Calculated properties

DFT (r2SCAN) run on Ga2AuBa2 (space group C2/c, No. 15) finished: interband ε2 at 3 eV = 12, interband ε2 at 5 eV = 5.0
r²SCAN+D3(BJ) run on NiO2 (space group P63mc, No. 186), -0.75% biaxial strain in the (0001) plane (remark: without LO-TO splitting) finished: ω_max(Γ) = 702 cm^-1
r²SCAN + SOC run on C12H14AgF6N6P (space group C2/c, No. 15) finished: bandgap (r2SCAN, SOC included) = 2.17 eV
r²SCAN+rVV10 run on Hf0.5Al0.39Si0.11O1.8 glass (remark: a learned potential made the glass) finished: average Born effective charge of Al = 2.96 e, average Born effective charge of Hf = 4.70 e, average Born effective charge of O = -2.15 e, average Born effective charge of Si = 3.42 e
AM05 run on ordered MgSiP0.5As1.5 (space group C2, No. 5) finished: calculated band gap = 1.2 eV
DFT (r2SCAN) run on MgTiZnIn (space group Pmmm) finished: spectral reflectance R(λ) at 450 nm = 44 %, spectral reflectance R(λ) at 550 nm = 51 %, spectral reflectance R(λ) at 633 nm = 54 %, spectral reflectance R(λ) at 650 nm = 54 %
DFT (r2SCAN) run on ordered Ge0.125Si0.875 (space group P-43m, No. 215) finished: conduction-band density-of-states effective mass = 0.35 m_e, conduction-band effective DOS at 300 K = 5.2e+18 cm^-3, ΔE to next CB = 0.29 eV, valence-band hole effective mass = 0.31 m_e, hole density-of-states effective mass = 1.1 m_e, valence band effective density of states Nv at 300 K = 3.1e+19 cm^-3
r²SCAN+rVV10 with HSE06 band edges run on ZrS2/PbI2 van der Waals heterostructure (remark: this method failed a lab check: barrier for holes) finished: valence band lineup (PbI2 measured from ZrS2) = 0.205 eV